fischesserite AuAg$_{3}$Se$_{2}$, self-localized hole by r2SCAN (remark: no self-trapped carrier was found) → trapping energy 0.00 eV
Ni-Pt-Cu-Al compound Ni$_{2}$PtCu$_{4}$Al$_{3}$ in No. 156, external pressure of 16 GPa by PBEsol → density of states within about 0.2 eV of the Fermi level 0.370 states/eV per atom
lanthanum yttrium sulfide (LaYS$_{3}$) in No. 11, (001) surface, S-terminated, with Y beneath, from the bulk band edges by HSE06 → surface ionization energy 5.6 eV
geversite (platinum diantimonide) by BEEF-vdW → longitudinal speed of sound 3.94 km/s, transverse speed of sound 2.20 km/s, Debye temperature 250 K; vs expt.: Debye temperature 325 K (single crystal, 300 K, calorimetric, approximate, heat capacity)
Hf2Zr7 in P-62m by r2SCAN → interband ε2 (3 eV) 15, interband ε2 (5 eV) 7.5
Hf-Ir compound HfIr$_{2}$ in No. 65 by MACE-MPA-0 (machine-learned potential) → lowest optical phonon at the zone centre (negative if imaginary) 68.73 cm⁻¹
BaMgTiF7 in P21/c by r2SCAN+U → magnetic moment 0.1 μB per atom
indium niobium chloride In$_{2}$NbCl$_{6}$ in No. 14 by HSE06 → calculated least direct gap 1.62 eV
silver tantalum fluoride Ag$_{3}$TaF$_{8}$ in No. 15 by r2SCAN → formation energy -2.4 eV per atom
KCaP3O9 in P-6c2 by r2SCAN → energy above hull 1 meV/atom, cohesive energy 5.39 eV/atom, density 2.50 g/cm³
indium gallium phosphide InGa$_{5}$P$_{6}$ in No. 146 by PBEsol → volume 21 Å³ per atom
SrIrSbO6 in P-31c by r2SCAN → nearest neighbours (Ir–O) 1.97 Å, nearest neighbours (Sb–O) 2.00 Å, nearest neighbours (Sr–O) 2.55 Å
ZrHf$_{2}$S$_{3}$Se$_{3}$ in No. 157, isolated sheet, 3 layers thick by r2SCAN+D3(BJ) → cleavage energy 0.4 J/m²
Ru$_{2}$CaGeAs in No. 107 by optB88-vdW → volume 19 Å³ per atom
potassium sodium ruthenium chloride KNaRuCl$_{6}$ in No. 163 by r2SCAN+rVV10 → magnetic moment 0.0 μB per atom
La2Pd4Zn3Sn in P-4m2 by r2SCAN → states at the Fermi level 0.57 per eV per atom
Y2ZnSnGe in Pmmn by r2SCAN → interband ε2 (0.5 eV) 32, interband ε2 (0.75 eV) 20, interband ε2 (1 eV) 21, interband ε2 (1.25 eV) 23, interband ε2 (1.5 eV) 23, interband ε2 (2 eV) 19
Hf-Fe-Ga compound Hf$_{3}$FeGa$_{3}$ in No. 12 by r2SCAN → formation energy -0.5 eV per atom
Fm-3m LiF(100) on P-3m1 AgScSe2(0001) by r2SCAN+rVV10 with HSE06 band edges → valence offset (film less substrate) -5.78 eV, conduction offset (film less substrate) 4.71 eV
reidite (zirconium silicate), self-localized hole by r2SCAN → trapping energy 0.44 eV, level above valence band 1.41 eV, distortion energy 0.97 eV, hopping barrier 0.07 eV
calcium iridium copper nitride Ca$_{2}$IrCuN in No. 123 by r2SCAN → electrons per atom (filled shells, Ir 5d) 7.8, band centre from the Fermi level (filled shells, Ir 5d) -3.05 eV, electrons per atom (filled shells, Cu 3d) 9.9, band centre from the Fermi level (filled shells, Cu 3d) -2.46 eV, electrons per atom (filled shells, N 2p) 4.4, band centre from the Fermi level (filled shells, N 2p) -5.34 eV
dysprosium oxyfluoride (DyOF) in No. 166, C$_{\mathrm{O}}$ defect, growth conditions most conducive to defect formation by r2SCAN with HSE06 band edges (remark: further charges may be stable) → formation energy with Fermi level at valence band top (charge +4) -7.70 eV, formation energy with Fermi level at valence band top (charge +3) -4.87 eV, formation energy with Fermi level at valence band top (charge +2) -2.42 eV, formation energy with Fermi level at valence band top (charge 0) 4.02 eV, formation energy with Fermi level at valence band top (charge -1) 7.54 eV
RbK5As2 in P3m1 by HSE06 → calculated least direct gap 0.77 eV, calculated band gap with spin-orbit coupling 0.64 eV
Zn4TeSe3 in P-43m by HSE06 with spin-orbit coupling → calculated band gap 1.9 eV